With r²SCAN, we obtain for Zr2NiSb2 [P63/mmc] an energy above hull of 78 meV/atom, a cohesive energy of 4.92 eV/atom, a states at Fermi level of 0.22 per eV per atom, an unenhanced Sommerfeld coefficient of 2.60 mJ/(mol K²), a density of 7.76 g/cm³ and a formation energy with spin-orbit coupling of -0.695 eV/atom.
Calculations on RaAg2GeS4 [I222] (element: Ge) with r2SCAN+rVV10, harmonic, at constant volume yield a harmonic heat capacity at 298 K by r2SCAN of 184.8 J/(mol K).
With PBEsol+DMFT, we obtain for IrPd intermetallic [R-3m] an electronic heat capacity coefficient γ of 5.840 mJ/(mol K²).
With r²SCAN, we obtain for Ca3Ge(SO4)2(OH)6·3H2O [P63/mmc] an isochoric heat capacity (50 K) of 74 J/(mol K), an isochoric heat capacity (100 K) of 200 J/(mol K), an isochoric heat capacity (200 K) of 378 J/(mol K), an isochoric heat capacity (298 K) of 490 J/(mol K), an isochoric heat capacity (600 K) of 658 J/(mol K) and an isochoric heat capacity (1000 K) of 738 J/(mol K).
Calculations on Nb2WB6 (niobium tungsten boride) [R-3m] with PBEsol+DMFT yield an electronic heat capacity coefficient γ of 9.009 mJ/(mol K²).
With r²SCAN, we obtain for Y2Cu7Al3 intermetallic [P2/m] an energy above hull of 0.0 meV/atom, a cohesive energy of 4.25 eV/atom, a states at Fermi level of 0.41 per eV per atom, an unenhanced Sommerfeld coefficient of 11.5 mJ/(mol K²) and a density of 6.34 g/cm³.
With r²SCAN, we obtain for Ag2AuAl intermetallic [C2/m] an energy above hull of 74 meV/atom, a cohesive energy of 3.33 eV/atom, a states at Fermi level of 0.24 per eV per atom, an unenhanced Sommerfeld coefficient of 2.28 mJ/(mol K²), a density of 10.99 g/cm³ and a formation energy with spin-orbit coupling of -0.143 eV/atom.
With PBEsol, we obtain for SrCuP [P-6m2] an entropy at 298.15 K of 98.70 J/(mol K).
Calculations on Ca3Mg2 intermetallic [Fdd2] with r²SCAN yield an energy above hull of 113 meV/atom, a cohesive energy of 1.90 eV/atom, a states at Fermi level of 0.90 per eV per atom, an unenhanced Sommerfeld coefficient of 10.65 mJ/(mol K²) and a density of 1.64 g/cm³.
Calculations on ordered Mo0.5W0.5Pt2 [C2/m] with PBEsol+DMFT yield an electronic heat capacity coefficient γ of 4.593 mJ/(mol K²).
With a learned potential, harmonic, at constant volume, on a structure that the potential relaxed and DFT didn't, we obtain for Hf5B2CTe2 [R-3m] a harmonic heat capacity at 298 K by a learned potential of 213 J/(mol K).
Calculations on Zr4Pd7Ga6 intermetallic [Im-3m] with r²SCAN yield an energy above hull of 40 meV/atom, a cohesive energy of 4.76 eV/atom, a states at Fermi level of 0.51 per eV per atom, an unenhanced Sommerfeld coefficient of 20.6 mJ/(mol K²) and a density of 8.99 g/cm³.
Calculations on La2Zn6Si3 (lanthanum zinc silicide) [P-62m] with r²SCAN yield an energy above hull of 0.0 meV/atom, a cohesive energy of 3.27 eV/atom, a states at Fermi level of 0.10 per eV per atom, an unenhanced Sommerfeld coefficient of 2.5 mJ/(mol K²) and a density of 6.14 g/cm³.
Calculations on Gd2Mn3Cu9P7 (gadolinium manganese copper phosphide) [P-6] with r²SCAN yield an energy above hull of 0.0 meV/atom, a cohesive energy of 4.21 eV/atom, a states at Fermi level of 0.08 per eV per atom, an unenhanced Sommerfeld coefficient of 4.2 mJ/(mol K²) and a density of 7.05 g/cm³.
With PBEsol+DMFT, we obtain for the (100) surface of RhAg2F8 [C2/m] (9.6 Å film) an electronic heat capacity coefficient γ of 42.78 mJ/(mol K²).
With r²SCAN, we obtain for Rb4PbO4 (rubidium lead oxide) [P-1] an isochoric heat capacity (50 K) of 91.8 J/(mol K), an isochoric heat capacity (100 K) of 145.8 J/(mol K), an isochoric heat capacity (200 K) of 188.1 J/(mol K), an isochoric heat capacity (298 K) of 204.3 J/(mol K), an isochoric heat capacity (600 K) of 218.7 J/(mol K) and an isochoric heat capacity (1000 K) of 222.3 J/(mol K).
Calculations on Au4Al with 6/16 of the Au sublattice occupied by Ni with r²SCAN (remark: it fails the test of stability) yield a volume change on forming from the elements of -3.43 %, a heat of formation of -0.205 eV/atom and an energy above competing phases of 0.086 eV/atom.
With r2SCAN+rVV10, we obtain for Cs2Np2PuTe6 (cesium neptunium plutonium telluride) [C2/m] a cohesive energy of 4.09 eV/atom, a states at Fermi level of 0.10 per eV per atom, an unenhanced Sommerfeld coefficient of 2.8 mJ/(mol K²), a density of 6.15 g/cm³ and a formation energy with spin-orbit coupling of -1.320 eV/atom.
Calculations on Ho3Pd4Ge4 (holmium palladium germanide) [Immm] with ab initio molecular dynamics (r2SCAN, at a learned potential's melting point) yield a heat of fusion by ab initio dynamics of 273 kJ/mol, a change of volume on melting of 6.3 %, a volume of the crystal at the calculated melting point, by ab initio dynamics of 19.71 Å³ per atom, a density of the melt at the calculated melting point, by ab initio dynamics of 8.72 g/cm³, a mean diffusion coefficient of the melt's atoms at the calculated melting point, by ab initio dynamics of 1.3 10⁻⁵ cm²/s and a density of states at the Fermi level of the melt at the calculated melting point, by ab initio dynamics of 0.46 per eV and atom.
With r2SCAN+U, we obtain for Sr8Mn3RuO16 (strontium manganese ruthenium oxide) [I4/mmm] an energy above hull of 2 meV/atom, a states at Fermi level of 0.04 per eV per atom, an unenhanced Sommerfeld coefficient of 2.5 mJ/(mol K²) and a density of 5.47 g/cm³.
With r²SCAN, we obtain for Tl4Sc3US8 (thallium scandium uranium sulfide) [R-3m] an energy above hull of 26 meV/atom, a cohesive energy of 4.62 eV/atom, a states at Fermi level of 0.09 per eV per atom, an unenhanced Sommerfeld coefficient of 3.5 mJ/(mol K²), a density of 6.16 g/cm³ and a formation energy with spin-orbit coupling of -1.482 eV/atom.
With PBEsol, we obtain for CdZr2Al intermetallic [P4/mmm] a lowest optical phonon at the zone centre (negative if imaginary) of 95.32 cm⁻¹, a mean linear thermal expansion coefficient at 300 K of 10.03 10⁻⁶/K, a mean Grüneisen parameter at 300 K of 1.529, a heat capacity at constant pressure at 300 K of 96.72 J/(mol K) and an entropy at 298.15 K of 134.28 J/(mol K).
Calculations on SrB4O7 [Pmn21] with r²SCAN yield an isochoric heat capacity (50 K) of 13 J/(mol K), an isochoric heat capacity (100 K) of 42 J/(mol K), an isochoric heat capacity (200 K) of 101 J/(mol K), an isochoric heat capacity (298 K) of 152 J/(mol K), an isochoric heat capacity (600 K) of 240 J/(mol K) and an isochoric heat capacity (1000 K) of 275 J/(mol K).
Calculations on RuI3 (ruthenium iodide) [P63/mcm] (sheared by +3% between the [0001] and [1-100] axes) with PBEsol+DMFT yield an electronic heat capacity coefficient γ of 14.716 mJ/(mol K²).
Calculations on Fe3Ir intermetallic [P63/mmc] with PBEsol+DMFT yield an electronic heat capacity coefficient γ of 16.276 mJ/(mol K²).
With r²SCAN, we obtain for MnCo4Ga5 intermetallic [P4/mmm] an energy above hull of 33 meV/atom, a cohesive energy of 3.81 eV/atom, a states at Fermi level of 0.36 per eV per atom, an unenhanced Sommerfeld coefficient of 8.4 mJ/(mol K²) and a density of 8.79 g/cm³.
Calculations on HfTiSb (hafnium titanium antimonide) [P4/nmm] with PBEsol+DMFT yield an electronic heat capacity coefficient γ of 4.959 mJ/(mol K²).
Calculations on Na2InAlTe4 (sodium indium aluminum telluride) [I-4] with r2SCAN, harmonic yield a ratio of the lowest phonon gap's upper edge to its lower (1 if there is no gap) by r2SCAN of 1.09, a zero-point energy by r2SCAN of 23.7 meV per atom and a vibrational entropy at 298 K by r2SCAN of 354.4 J/(mol K).
Calculations on YAsS [Pnma] with r²SCAN yield an isochoric heat capacity (50 K) of 17.1 J/(mol K), an isochoric heat capacity (100 K) of 44.1 J/(mol K), an isochoric heat capacity (200 K) of 64.2 J/(mol K), an isochoric heat capacity (298 K) of 69.9 J/(mol K), an isochoric heat capacity (600 K) of 73.5 J/(mol K) and an isochoric heat capacity (1000 K) of 74.4 J/(mol K).
Calculations on MoCu4 [I4/mmm] with r²SCAN yield an energy above hull of 106 meV/atom, a cohesive energy of 4.14 eV/atom, a states at Fermi level of 0.38 per eV per atom, an unenhanced Sommerfeld coefficient of 4.55 mJ/(mol K²) and a density of 9.45 g/cm³.
Calculations on Ba4InSb4 (barium indium antimonide) [P42/nmc] with r2SCAN+rVV10 yield an energy above hull of 60 meV/atom, a cohesive energy of 3.61 eV/atom, a states at Fermi level of 0.59 per eV per atom, an unenhanced Sommerfeld coefficient of 12.42 mJ/(mol K²), a density of 5.20 g/cm³ and a formation energy with spin-orbit coupling of -1.097 eV/atom.
With r²SCAN, we obtain for Na2HgCdF8 [P-1] an energy above hull of 34 meV/atom, a cohesive energy of 2.93 eV/atom, a states at Fermi level of 0.19 per eV per atom, an unenhanced Sommerfeld coefficient of 5.5 mJ/(mol K²), a density of 5.29 g/cm³ and a formation energy with spin-orbit coupling of -2.044 eV/atom.